DFT results

crystal & space group & functional & result \\
\hline
AcLa & P4/mmm & PET-OMat-S (machine-learned potential) & volume of the conventional unit cell (Z = 1) 81.88 Å³ \\
MnLaSi & P4/nmm & r2SCAN & cell volume V (6 atoms) 133.1 Å³; volume per atom 22.19 Å³ \\
NaFe4VO8 & C2/m & r2SCAN+U & unit cell volume (Z = 2) 301.3 Å³ \\
PbTiO3 & Imma & PBEsol & unit cell volume (20 atoms) 241.1 Å³ \\
Sn$_{2}$CdMgO$_{6}$ & R3 & vdW-DF3-opt2 & unit cell volume (hexagonal axes, 30 atoms) 368.0 Å³ \\
ZnAg$_{4}$Ba & P-6m2 & r2SCAN+SOC & cell volume V (6 atoms) 132.9 Å³; volume per atom 22.16 Å³ \\
CuBi$_{3}$O$_{4}$Br$_{2}$ & Amm2 & r2SCANh & unit cell volume 383.6 Å³; number of atoms in the cell 20; volume per atom 19.18 Å³ \\
μ-Ni$_{6}$Nb$_{7}$ & - & CHGNet 0.3.0 (machine-learned potential) & cell volume V (hexagonal axes) 572.7 Å³; number of atoms in the cell 39; volume per atom 14.68 Å³ \\
ferroelectric orthorhombic zirconia & - & SevenNet-0 (machine-learned potential) & conventional cell volume (12 atoms) 141.4 Å³ \\
AgLa & Pm-3m & PW91 & unit cell volume 54.60 Å³; number of formula units Z 1 \\
Ca2RuH6 & Fm-3m & PBEsol & cell volume 361.4 Å³; number of formula units Z 4; volume per atom 10.04 Å³ \\
potassium hexaiodoplatinate & I4/m & r2SCAN+rVV10 & cell volume V 665.6 Å³; number of atoms in the cell 18 \\
LaLuNb2O8 & Cm & r2SCAN & conventional cell volume 320.5 Å³; number of atoms in the cell 24 \\
Mg$_{2}$Ca$_{2}$Sr$_{2}$SbAsP$_{2}$ & Cm & r2SCAN+D3(BJ) & unit cell volume (20 atoms) 524.0 Å³; volume per atom 26.20 Å³ \\
zinc hexafluorozirconate & R-3 & r2SCAN+U & unit cell volume (hexagonal axes, 24 atoms) 353.0 Å³ \\
TaPtSe4 & P2/m & rev-vdW-DF2 & volume of the unit cell (Z = 1) 135.5 Å³; volume per atom 22.58 Å³ \\